DFT results

Al₃B₂Sb₃As₂ (R3m)
functional: PET-MAD-S 1.6 (machine-learned potential)
volume of the conventional unit cell (hexagonal axes, 30 atoms): 675.6 Å³

Ba3Al (Cmcm)
functional: r²SCAN
volume of the unit cell (Z = 4): 818.9 Å³

ruthenium nickel silicide Ru₄NiSi₅ (C2/m)
functional: SevenNet-l3i5 (machine-learned potential)
unit cell volume (20 atoms): 251.5 Å³

indium aluminum phosphide In₅AlP₆ (Pm)
functional: PET-OMat-S (machine-learned potential)
unit-cell volume: 304.6 Å³
number of atoms in the cell: 12
volume per atom: 25.38 Å³

Rb2AmCl5 (Pnma)
functional: r²SCAN+rVV10
cell volume V (32 atoms): 924.2 Å³

intermetallic HfZrRh₂ (Fm3̄m)
functional: r²SCAN
volume of the unit cell: 279.0 Å³
number of formula units Z: 4

Hg₃Te₂S (Imm2)
functional: r²SCAN+rVV10
unit-cell volume (Z = 2): 377.3 Å³

MgZn2O3 (Cm)
functional: r²SCAN
unit-cell volume (Z = 4): 284.3 Å³

L12 VCo₃
functional: r²SCAN
volume of the unit cell: 43.32 Å³
number of formula units Z: 1
volume per atom: 10.83 Å³

rhenium(III) chloride (ReCl₃) (R3̄m)
functional: PET-OMATPES (a learned potential that was trained on r²SCAN), at its own relaxed structure and not DFT's
unit cell volume (hexagonal axes): 1960 Å³
number of atoms in the cell: 72

BiSb₃Sn₄O₁₄ (R3̄m)
functional: PBE
unit-cell volume (hexagonal axes): 908.3 Å³
number of atoms in the cell: 66

titanium monosilicide (TiSi) (Cmcm)
functional: LDA
unit cell volume: 113.8 Å³
number of formula units Z: 4

vanadium niobium carbide VNbC₂ (P6̄m2)
functional: MACE-MPA-0 (machine-learned potential)
cell volume (4 atoms): 48.62 Å³
volume per atom: 12.15 Å³

bismuth iridium oxide Bi₆IrO₁₂ (R3̄)
functional: r²SCAN
unit cell volume (hexagonal axes, Z = 3): 807.7 Å³

HfNb5C5 (C2/m)
functional: r²SCAN
cell volume V: 271.5 Å³
number of atoms in the cell: 22

Nb2CAs MAX phase (P63/mmc)
functional: r²SCAN
unit cell volume: 115.0 Å³
number of formula units Z: 2

BaMgSiSn₂ (I4̄m2)
functional: HSE06
volume of the conventional unit cell (10 atoms): 286.1 Å³

Sr₃Ge₂O₇ (I4/mmm)
functional: MACE-MPA-0 (machine-learned potential)
cell volume (24 atoms): 302.3 Å³

chromium monocarbide (CrC) (P6₃/mmc)
functional: PET-OMat-S (machine-learned potential)
unit cell volume: 33.52 Å³
number of formula units Z: 2

palladium lead antimonide Pd₅PbSb (P4/mmm)
functional: PBEsol
conventional cell volume: 122.0 Å³
number of formula units Z: 1

cesium manganese tribromide (CsMnBr₃) (P6₃/mmc)
functional: PET-OMat-S (machine-learned potential)
remark: not the ground state
unit cell volume (10 atoms): 350.5 Å³

Nb2S3Se (P3m1)
functional: GFN1-xTB (tight binding)
unit cell volume: 197.2 Å³
number of formula units Z: 2
volume per atom: 16.43 Å³

LiAu2Cl3 (C2221)
functional: HSE06
unit cell volume: 656.4 Å³
number of atoms in the cell: 24

CdMoTeO6 (P-421m)
functional: revPBE
remark: it relaxed far from the starting structure
unit cell volume (18 atoms): 317.5 Å³

RbNaCdO2 (C2/c)
functional: r²SCAN
cell volume V: 359.2 Å³
number of atoms in the cell: 20

hafnium zirconium nitride HfZr₂N₃ (P3̄m1)
functional: r²SCAN
unit cell volume: 71.40 Å³
number of formula units Z: 1

LaTiN2 (Pmmn)
functional: r²SCAN
volume of the unit cell (8 atoms): 111.9 Å³

magnesium rhodium tin oxide Mg₁₆RhSn₁₅O₄₈ (R3)
functional: r²SCANh
volume of the unit cell (hexagonal axes, 240 atoms): 2671 Å³
volume per atom: 11.13 Å³

lithium yttrium palladium silicide LiYPdSi (F4̄3m)
functional: PET-OMat-S (machine-learned potential)
unit-cell volume (Z = 4): 269.2 Å³

lutetium hafnium zirconium nitride LuHfZr₂N (P4/mmm)
functional: mBEEF
cell volume: 95.76 Å³
number of formula units Z: 1

CaPd2P2 (I4/mmm)
functional: AM05
conventional cell volume: 163.5 Å³
number of formula units Z: 2
volume per atom: 16.35 Å³

Mn₂AsCl (P4mm)
functional: r²SCAN+U+rVV10
unit cell volume: 86.04 Å³
number of atoms in the cell: 4